DFT results

[r²SCAN] CoNi5Zn4 [P4/mmm]: Co-3d N(EF) per eV per Co atom = 0.84, Ni-3d N(EF) per eV per Ni atom = 0.46, Zn-3d N(EF) per eV per Zn atom = 0.010
[r²SCAN] CoNi2Ga4 [I4/mmm]: Co-3d N(EF) per eV per Co atom = 0.76, Ni-3d N(EF) per eV per Ni atom = 0.37, Ga-4s N(EF) per eV per Ga atom = 0.035, Ga-4p N(EF) per eV per Ga atom = 0.24
[r²SCAN] TiRuSb [Pnma]: Ti-3d N(EF) per eV per Ti atom = 0.89, Ru-4d N(EF) per eV per Ru atom = 0.75, Sb-5s N(EF) per eV per Sb atom = 0.011, Sb-5p N(EF) per eV per Sb atom = 0.20
[r²SCAN] Sr2Ir4Ga3Sn [#115]: Sr-4d N(EF) per eV per Sr atom = 0.25, Ir-5d N(EF) per eV per Ir atom = 0.41, Ga-4s N(EF) per eV per Ga atom = 0.062, Ga-4p N(EF) per eV per Ga atom = 0.30, Sn-5s N(EF) per eV per Sn atom = 0.049, Sn-5p N(EF) per eV per Sn atom = 0.35
[r²SCAN] Ru7IrO16 [Immm]: Ru-4d N(EF) per eV per Ru atom = 0.72, Ir-5d N(EF) per eV per Ir atom = 0.49, O-2p N(EF) per eV per O atom = 0.17
[r²SCAN] Ti6Ta2Mo [P-3]: Ti-3d N(EF) per eV per Ti atom = 1.08, Ta-5d N(EF) per eV per Ta atom = 0.46, Mo-4d N(EF) per eV per Mo atom = 0.26
[r²SCAN] Zr2Ni3In5 [Cmc21]: Zr-4d N(EF) per eV per Zr atom = 0.81, Ni-3d N(EF) per eV per Ni atom = 0.35, In-5s N(EF) per eV per In atom = 0.028, In-5p N(EF) per eV per In atom = 0.22
[r²SCAN] MgAu10 [#12]: Au-5d N(EF) per eV per Au atom = 0.077